DFT results

We ran r2SCAN+rVV10 on Fm-3m YP(100) on Fm-3m Cu(100) and found that its work of separation is 1.99 J/m2, its closest atomic contact across the interface is 2.42 angstrom and its work function of YP minus that of Cu is -0.60 eV. When tetragonal ZrO$_{2}$(001) grown on BiGaO$_{3}$(100), coincidence cell 2 is calculated with r2SCAN+rVV10, the work of separation is 1.92 J/m2, the closest atomic contact across the interface is 2.18 angstrom and the interface dipole is 2.09 eV.